Calculated properties

When neutral V_Pd (site 6 of 7) in Pt3Pd13 in Amm2 (32-atom cell) is calculated with HSE06 hybrid DFT, the density of states within about 0.4 eV of the Fermi level is 1.137 states/eV per atom.

We ran r2SCAN meta-GGA on CuNi3Se6 in R3 and found that its unscreened plasma energy of free electrons is 3.19 eV, its least unscreened plasma energy over polarisations is 3.04 eV, its lowest plasmon is 20.50 eV, its plasmonic quality −ε1/ε2 at 633 nm is 0.41, its sunlight absorbed by an opaque piece is 34 % and its daylight through a 10 nm film is 24 %.

We ran HISS on η-Ti3N2 and found that its elastic constant C33 is 525.5 GPa, its elastic constant C44 is 155.1 GPa, its Poisson's ratio (Hill average) is 0.213, its longitudinal speed of sound in a polycrystal is 9.722 km/s, its transverse speed of sound in a polycrystal is 5.872 km/s and its elastic Debye temperature is 873.5 K.

When Rb3NaAg2Bi2 in Pm is calculated with r2SCAN+rVV10, the calculated least direct gap is 1.17 eV and the calculated band gap with spin-orbit coupling is 0.74 eV.

When CaPt2Al4 in Pnma is calculated with r2SCAN meta-GGA, the wavelength (dip in reflectance) is 430 nm and the reflectance (dip in reflectance) is 35 %.

We ran r2SCAN meta-GGA on HfZrPtAu in P4mm and found that its elastic Debye temperature is 261.4 K.

When Mg2NbNi3Sb3 in Cc is calculated with r2SCAN shifted to the HSE06 gap, the refractive index at 589 nm (at 22° from a) is 4.12, the refractive index at 589 nm (along b) is 4.40 and the refractive index at 589 nm (at 41° from c) is 4.67.

We ran HSE06 hybrid DFT on K2Bi3Sc2TiOs3O18 in P3 and found that its volume is 13.0 Å³/atom.